| formula | symmetry | theory | result |
|---|---|---|---|
| Tb(CH$_3$ON)$_2$(HCO$_2$)$_3$ | C2 | DFT-r2SCAN | n(C 2p) per atom summed over filled states 2.0; normalized first moment of the occupied C 2p projected density of states about the VBM -5.58 eV; n(O 2p) per atom summed over filled states 4.7; normalized first moment of the occupied O 2p projected density of states about the VBM -2.71 eV |
| Rb$_2$YAcSe$_4$ | P2/m | r2SCAN+rVV10 | n(Rb 4p) per atom summed over filled states 6.0; normalized first moment of the occupied Rb 4p projected density of states about the VBM -10.25 eV; n(Y 4d) per atom summed over filled states 1.7; n(Ac 6d) per atom summed over filled states 1.8; n(Ac 5f) per atom summed over filled states 0.5; normalized first moment of the occupied Ac 5f projected density of states about the VBM -2.12 eV |
| YPtGeSi | Cmcm | DFT-r2SCAN | n(Ge 4p) per atom summed over filled states 2.9; E$_F$-referenced center of mass of the occupied Ge 4p partial DOS -3.63 eV; n(Si 3p) per atom summed over filled states 2.8; E$_F$-referenced center of mass of the occupied Si 3p partial DOS -4.57 eV |
| Th$_3$WN$_6$ | Cmc2$_1$ | DFT-r2SCAN | n(N 2p) per atom summed over filled states 3.9; normalized first moment of the occupied N 2p projected density of states about the VBM -2.09 eV |
| Sr$_2$CuAu$_3$Ge$_4$ | P-4m2 | DFT-r2SCAN | n(Ge 4p) per atom summed over filled states 3.2; E$_F$-referenced center of mass of the occupied Ge 4p partial DOS -3.09 eV |
| Na$_2$Lu(CO$_3$)(PO$_4$) | P2$_1$/m | DFT-r2SCAN | n(Lu 5d) per atom summed over filled states 1.2; normalized first moment of the occupied Lu 5d projected density of states about the VBM -3.90 eV; n(Lu 4f) per atom summed over filled states 14; normalized first moment of the occupied Lu 4f projected density of states about the VBM -2.31 eV; n(C 2p) per atom summed over filled states 1.4; normalized first moment of the occupied C 2p projected density of states about the VBM -5.59 eV |
| V$_6$IrGa | Pm-3 | DFT-r2SCAN | n(V 3d) per atom summed over filled states 4.0; E$_F$-referenced center of mass of the occupied V 3d partial DOS -1.75 eV; n(Ir 5d) per atom summed over filled states 7.8; E$_F$-referenced center of mass of the occupied Ir 5d partial DOS -4.05 eV; n(Ga 4s) per atom summed over filled states 1.2; E$_F$-referenced center of mass of the occupied Ga 4s partial DOS -7.53 eV |
| TlEu(CO$_3$)$_2$ | C2/c | DFT-r2SCAN | n(Eu 4f) per atom summed over filled states 6.2; normalized first moment of the occupied Eu 4f projected density of states about the VBM -1.16 eV; n(C 2p) per atom summed over filled states 1.4; normalized first moment of the occupied C 2p projected density of states about the VBM -6.25 eV; n(O 2p) per atom summed over filled states 4.7; normalized first moment of the occupied O 2p projected density of states about the VBM -3.38 eV |
| YNiRu2C | P4/mmm | DFT-r2SCAN | n(Y 4d) per atom summed over filled states 2.1; E$_F$-referenced center of mass of the occupied Y 4d partial DOS -2.71 eV; n(Ni 3d) per atom summed over filled states 8.7; E$_F$-referenced center of mass of the occupied Ni 3d partial DOS -2.30 eV; n(Ru 4d) per atom summed over filled states 7.2; E$_F$-referenced center of mass of the occupied Ru 4d partial DOS -2.43 eV |
| Na$_3$Ti$_2$VTe$_6$ | C2/m | r2SCAN+rVV10 | n(Ti 3d) per atom summed over filled states 2.7; normalized first moment of the occupied Ti 3d projected density of states about the VBM -2.17 eV; n(V 3d) per atom summed over filled states 3.8; normalized first moment of the occupied V 3d projected density of states about the VBM -1.15 eV; n(Te 5s) per atom summed over filled states 1.8; normalized first moment of the occupied Te 5s projected density of states about the VBM -11.18 eV |
| LaZnAl$_{11}$O$_{19}$ | P6$_3$mc | DFT-r2SCAN | n(Al 3p) per atom summed over filled states 0.7; normalized first moment of the occupied Al 3p projected density of states about the VBM -3.78 eV; n(O 2p) per atom summed over filled states 5.2; normalized first moment of the occupied O 2p projected density of states about the VBM -2.62 eV |
| In$_2$S$_3$ | Cmc2$_1$ | r2SCAN+rVV10 | n(In 5s) per atom summed over filled states 0.9; normalized first moment of the occupied In 5s projected density of states about the VBM -5.75 eV; n(In 5p) per atom summed over filled states 1.5; n(S 3p) per atom summed over filled states 4.6; normalized first moment of the occupied S 3p projected density of states about the VBM -1.98 eV |
| PbSnVCl$_6$ | P-31c | r2SCAN+U+rVV10 | n(V 3d) per atom summed over filled states 3.6; normalized first moment of the occupied V 3d projected density of states about the VBM -1.00 eV; n(Cl 3p) per atom summed over filled states 5.5; normalized first moment of the occupied Cl 3p projected density of states about the VBM -3.60 eV |
| MnPt$_9$Ge$_2$ | P4/mmm | DFT-r2SCAN | n(Mn 3d) per atom summed over filled states 5.4; E$_F$-referenced center of mass of the occupied Mn 3d partial DOS -2.78 eV; n(Pt 5d) per atom summed over filled states 9.0; E$_F$-referenced center of mass of the occupied Pt 5d partial DOS -3.52 eV; n(Ge 4s) per atom summed over filled states 1.6; E$_F$-referenced center of mass of the occupied Ge 4s partial DOS -8.86 eV |
| KTlAs$_2$O$_7$ | P1 | DFT-r2SCAN | n(K 3p) per atom summed over filled states 6.0; normalized first moment of the occupied K 3p projected density of states about the VBM -10.99 eV; n(Tl 6s) per atom summed over filled states 0.7; normalized first moment of the occupied Tl 6s projected density of states about the VBM -5.33 eV; n(Tl 6p) per atom summed over filled states 0.7; normalized first moment of the occupied Tl 6p projected density of states about the VBM -3.36 eV |
| Ti$_3$O$_5$ | Cmc2$_1$ | r2SCAN+U | n(Ti 3d) per atom summed over filled states 2.0; normalized first moment of the occupied Ti 3d projected density of states about the VBM -4.47 eV; n(O 2p) per atom summed over filled states 5.0; normalized first moment of the occupied O 2p projected density of states about the VBM -5.35 eV |
| CoF$_3$ | C2/c | r2SCAN+U | n(Co 3d) per atom summed over filled states 6.6; normalized first moment of the occupied Co 3d projected density of states about the VBM -4.33 eV; n(F 2p) per atom summed over filled states 5.7; normalized first moment of the occupied F 2p projected density of states about the VBM -2.26 eV |
| LiCeCuS$_3$ | P2$_1$/m | DFT-r2SCAN | n(Ce 5d) per atom summed over filled states 2.1; n(Ce 4f) per atom summed over filled states 1.0; normalized first moment of the occupied Ce 4f projected density of states about the VBM -1.27 eV; n(Cu 3d) per atom summed over filled states 9.6; normalized first moment of the occupied Cu 3d projected density of states about the VBM -2.35 eV; n(S 3p) per atom summed over filled states 4.7 |
| KSb(NO$_3$)F$_3$ | Pbca | DFT-r2SCAN | n(N 2p) per atom summed over filled states 1.8; normalized first moment of the occupied N 2p projected density of states about the VBM -7.70 eV; n(O 2p) per atom summed over filled states 4.5; normalized first moment of the occupied O 2p projected density of states about the VBM -3.12 eV; n(F 2p) per atom summed over filled states 5.6; normalized first moment of the occupied F 2p projected density of states about the VBM -3.43 eV |
| Ti$_3$TeO$_8$ | P1 | DFT-r2SCAN | n(Ti 3d) per atom summed over filled states 2.0; normalized first moment of the occupied Ti 3d projected density of states about the VBM -2.84 eV; n(Te 5s) per atom summed over filled states 1.4; normalized first moment of the occupied Te 5s projected density of states about the VBM -7.55 eV; n(Te 5p) per atom summed over filled states 1.8; normalized first moment of the occupied Te 5p projected density of states about the VBM -4.16 eV |
| Cs2UI6 | Fm-3m | r2SCAN+U | n(Cs 5p) per atom summed over filled states 6.0; normalized first moment of the occupied Cs 5p projected density of states about the VBM -7.57 eV; n(U 6d) per atom summed over filled states 2.4; n(U 5f) per atom summed over filled states 2.8; normalized first moment of the occupied U 5f projected density of states about the VBM -0.62 eV; n(I 5p) per atom summed over filled states 5.3 |
| Ca4PS2 | Cmcm | r2SCAN+rVV10 | n(P 3p) per atom summed over filled states 4.9; E$_F$-referenced center of mass of the occupied P 3p partial DOS -2.71 eV; n(S 3p) per atom summed over filled states 5.4; E$_F$-referenced center of mass of the occupied S 3p partial DOS -4.66 eV |
| RuAsP | Pmn2$_1$ | DFT-r2SCAN | n(P 3p) per atom summed over filled states 3.3; normalized first moment of the occupied P 3p projected density of states about the VBM -3.62 eV |
| MgNi2RhN | P4/mmm | DFT-r2SCAN | n(Ni 3d) per atom summed over filled states 8.8; E$_F$-referenced center of mass of the occupied Ni 3d partial DOS -1.97 eV; n(Rh 4d) per atom summed over filled states 8.4; E$_F$-referenced center of mass of the occupied Rh 4d partial DOS -2.80 eV; n(N 2p) per atom summed over filled states 4.2; E$_F$-referenced center of mass of the occupied N 2p partial DOS -6.84 eV |
| C14H10BrMnN2O3S | P-1 | r2SCAN+rVV10 | n(C 2p) per atom summed over filled states 2.6; normalized first moment of the occupied C 2p projected density of states about the VBM -5.46 eV; n(O 2p) per atom summed over filled states 4.4; normalized first moment of the occupied O 2p projected density of states about the VBM -6.18 eV; n(S 3p) per atom summed over filled states 3.8; normalized first moment of the occupied S 3p projected density of states about the VBM -2.93 eV |
| NiCoP2S6 | C2 | r2SCAN+rVV10 | n(Ni 3d) per atom summed over filled states 8.5; normalized first moment of the occupied Ni 3d projected density of states about the VBM -2.29 eV; n(Co 3d) per atom summed over filled states 7.4; normalized first moment of the occupied Co 3d projected density of states about the VBM -2.40 eV; n(P 3p) per atom summed over filled states 2.9; n(S 3p) per atom summed over filled states 4.6 |
| Ra3EuTa2O9 | P-3m1 | DFT-r2SCAN | n(O 2p) per atom summed over filled states 5.0; E$_F$-referenced center of mass of the occupied O 2p partial DOS -5.45 eV |
| HfMoGa$_6$ | P4/mmm | DFT-r2SCAN | n(Ga 4p) per atom summed over filled states 2.0; E$_F$-referenced center of mass of the occupied Ga 4p partial DOS -4.51 eV |
| Ba2As2Se5 | P21 | r2SCAN+rVV10 | n(Ba 5p) per atom summed over filled states 6.0; normalized first moment of the occupied Ba 5p projected density of states about the VBM -12.54 eV; n(As 4s) per atom summed over filled states 1.8; normalized first moment of the occupied As 4s projected density of states about the VBM -10.61 eV; n(As 4p) per atom summed over filled states 2.9; n(Se 4p) per atom summed over filled states 4.8 |
| Dy$_4$B$_6$O$_{15}$ | C2/c | DFT-r2SCAN | n(Dy 5d) per atom summed over filled states 1.1; normalized first moment of the occupied Dy 5d projected density of states about the VBM -2.73 eV; n(B 2p) per atom summed over filled states 1.0; normalized first moment of the occupied B 2p projected density of states about the VBM -5.20 eV; n(O 2p) per atom summed over filled states 4.9; normalized first moment of the occupied O 2p projected density of states about the VBM -2.71 eV |
| Sr$_2$Pd$_3$AuSn$_4$ | P-4m2 | DFT-r2SCAN | n(Pd 4d) per atom summed over filled states 9.4; E$_F$-referenced center of mass of the occupied Pd 4d partial DOS -3.24 eV; n(Au 5d) per atom summed over filled states 9.7; E$_F$-referenced center of mass of the occupied Au 5d partial DOS -5.06 eV; n(Sn 5s) per atom summed over filled states 1.5; E$_F$-referenced center of mass of the occupied Sn 5s partial DOS -7.51 eV |
| VRu$_2$Pt | P4/mmm | DFT-r2SCAN | n(V 3d) per atom summed over filled states 3.8; E$_F$-referenced center of mass of the occupied V 3d partial DOS -2.23 eV; n(Ru 4d) per atom summed over filled states 7.2; E$_F$-referenced center of mass of the occupied Ru 4d partial DOS -2.80 eV; n(Pt 5d) per atom summed over filled states 8.7; E$_F$-referenced center of mass of the occupied Pt 5d partial DOS -4.40 eV |